| formula | symmetry | case | expt. | theory | remark | result |
|---|---|---|---|---|---|---|
| CaPd2Sn | - | (100) film, about 8 Å thick (on the ordered crystal's own axes), with Ge for the outermost Sn | - | HISS | - | density of states N(E) averaged over approximately EF ± 0.2 eV 0.389 states/eV per atom |
| HfMnCl6 | R-3 | - | - | hybrid DFT (HSE06) | - | highest Mn on-site moment magnitude within atom-centered spheres 4.50 Bohr magnetons |
| InBiPo | Pnma | - | - | r2SCAN+rVV10 | - | Bader partial charge averaged over In sites 0.52 e; Bader partial charge averaged over Bi sites -0.02 e; Bader partial charge averaged over Po sites -0.50 e |
| Zn4Au8Sc | I4/mmm | - | - | DFT (r2SCAN) | - | orbital-resolved DOS at EF for Sc 3d (eV⁻¹ per Sc atom) 1.04; orbital-resolved DOS at EF for Au 5d (eV⁻¹ per Au atom) 0.070; orbital-resolved DOS at EF for Zn 3d (eV⁻¹ per Zn atom) 0.006 |
| Li2Tl3InBr6 | C2/m | - | - | r2SCAN+rVV10 shifted to the HSE06 gap | - | computed absorption onset relative to the band gap 0.20 eV; threshold energy for direct absorption of 10 per micrometer 3.20 eV; coefficient of direct absorption for 589 nm light 0.00 per μm; η_max of an ideal 0.5 μm thick solar cell (direct transitions only) 11.4 % |
| KSrVO4 | Pnma | - | - | DFT (r2SCAN) | - | ΔEf -2.88 eV/atom |
| TiV2O7 | Pa-3 | - | - | DD-r2SCANH | - | difference between the lowest direct and fundamental band gaps (E_dir − Eg) in DD-r2SCANH 0.02 eV |
| C14H28MnN2O12S2 | P-1 | - | - | r2SCAN+rVV10 | - | E(VB) − E(VB−1) in the spin channel of the valence-band maximum 0.34 eV; energy separation between the spin-up and spin-down valence-band maxima 1.27 eV |
| In2Cu2AuPdZr2 | P-4m2 | - | - | DFT-PBEsol | - | lowest optical phonon frequency at Γ (imaginary shown as negative) 37.81 1/cm; ρph(300 K) in the ab plane 20.33 uOhm cm; ρph(300 K) along c 21.82 uOhm cm; λ 0.248; electron mean free path at room temperature 10.55 nm |
| RhSrBa3O6 | R-3c | - | - | DFT (r2SCAN) | without LO-TO splitting | maximum zone-center phonon frequency (no LO-TO splitting) 531 1/cm |
| WO3 | Pbcm | (010) surface, ending in O over W, from the bulk band edges | WO3 (P21/c): surface electron affinity 6.4 eV | hybrid DFT (HSE06) | - | surface electron affinity 6.01 eV |
| PtCs2H6 | Fm-3m | conduction-band electrons | - | HSE06+SOC | - | S at carrier concentration 1e+18 cm⁻³ and T = 600 K -690 μV K⁻¹; S at carrier concentration 1e+19 cm⁻³ and T = 600 K -492 μV K⁻¹; S at carrier concentration 1e+20 cm⁻³ and T = 600 K -296 μV K⁻¹; S at carrier concentration 1e+21 cm⁻³ and T = 600 K -117 μV K⁻¹ |